Simulation summary

r2SCAN run on SiB₂S (No. 122) finished: unit cell volume (16 atoms) = 193.0 Å³, volume per atom = 12.06 Å³
r2SCAN+rVV10 run on Nb₃SeIBr₃Cl₃ (No. 156) finished: unit cell volume (Z = 1) = 281.5 Å³
PBE run on WGa₂B₂ (No. 44) finished: unit cell volume = 128.6 Å³, number of atoms in the cell = 10
r2SCAN run on LiPdAl₂ (No. 225) finished: unit cell volume (Z = 4) = 223.9 Å³
HSE06 run on NbV₂Si₆ (No. 21) finished: unit cell volume = 236.1 Å³, number of formula units Z = 2
PBE run on Mg₃Zn₅O₈ (No. 156) finished: unit cell volume = 197.6 Å³, number of formula units Z = 1
r2SCAN run on NpIrPtGaSi (P4/nmm) finished: unit cell volume = 177.8 Å³, number of atoms in the cell = 10
PBE run on Sn₃SiO₈ (No. 148) finished: unit cell volume (hexagonal axes) = 383.3 Å³, number of atoms in the cell = 36
PBEsol run on LaIr₂AsSi (No. 107) finished: unit cell volume (Z = 2) = 175.9 Å³
r2SCAN run on Ti₂TaCo₆Ge₃ (No. 139) finished: unit cell volume = 303.6 Å³, number of atoms in the cell = 24, volume per atom = 12.65 Å³
r2SCAN run on LaGaAl₃ (No. 107) finished: unit cell volume = 207.0 Å³, number of atoms in the cell = 10, volume per atom = 20.70 Å³
r2SCAN+rVV10 run on Pb₃GeS₄ (No. 198) finished: unit cell volume (64 atoms) = 1589 Å³
PET-OMat-S (machine-learned potential) run on zinc-blende BP (F-43m) finished: unit cell volume (8 atoms) = 93.93 Å³, volume per atom = 11.74 Å³
HSE06 run on CaPoF₆ (No. 2) finished: unit cell volume (Z = 2) = 231.2 Å³
r2SCAN+rVV10 run on PbYbSnTe3 (P3m1) finished: unit cell volume = 195.1 Å³, number of formula units Z = 1
r2SCAN run on Ni3Sn-type Ti₃In finished: unit cell volume = 143.9 Å³, number of formula units Z = 2, volume per atom = 17.99 Å³
SG4 run on A15 Mo3Al (Pm-3n) finished: unit cell volume (8 atoms) = 119.4 Å³, volume per atom = 14.92 Å³
r2SCAN+rVV10 run on La₈SiAs₃Te₄ (No. 166) finished: unit cell volume (hexagonal axes, Z = 3) = 1521 Å³, volume per atom = 31.68 Å³
HSE06 run on EuSi(PO₄)₂ (No. 147) finished: unit cell volume (12 atoms) = 139.2 Å³
PBEsol run on BaPdLiGa (No. 160) finished: unit cell volume (hexagonal axes) = 284.3 Å³, number of formula units Z = 3
r2SCAN run on ZnGa₂O₂ (No. 14) finished: unit cell volume (Z = 16) = 1144 Å³
r2SCAN run on TiW3CN3 (Amm2) finished: unit cell volume (16 atoms) = 161.3 Å³
PBEsol run on TiTa₃Nb₂C₆ (No. 156) finished: unit cell volume (Z = 1) = 129.7 Å³
PBE run on Cs2PbSnCl6 (P4/mmm) finished: unit cell volume (10 atoms) = 368.2 Å³
r2SCAN run on AlInGa₆Sb₈ (No. 216) finished: unit cell volume = 1902 Å³, number of formula units Z = 4
rigid-ion Morse (force field) run on ZrSi2O6 (C222) finished: unit cell volume = 319.3 Å³, number of atoms in the cell = 18
r2SCAN run on BiCuS (Pnma) finished: unit cell volume (12 atoms) = 286.6 Å³
PET-OMAD-S (machine-learned potential) run on Au2Pb (Fd-3m) finished: unit cell volume = 501.9 Å³, number of atoms in the cell = 24, volume per atom = 20.91 Å³
PBEsol run on Hf₄TiC₂N₃ (No. 160) finished: unit cell volume (hexagonal axes) = 340.6 Å³, number of formula units Z = 3, volume per atom = 11.35 Å³
PET-MAD-S 1.6 (machine-learned potential) run on Ga₂AlBSb₄ (No. 111) finished: unit cell volume = 207.8 Å³, number of atoms in the cell = 8
MACE-MPA-0 (machine-learned potential) run on IrCu₂Al (No. 123) finished: unit cell volume (4 atoms) = 52.01 Å³, volume per atom = 13.00 Å³
r2SCAN run on La3C14 (C2/m) finished: unit cell volume (34 atoms) = 412.8 Å³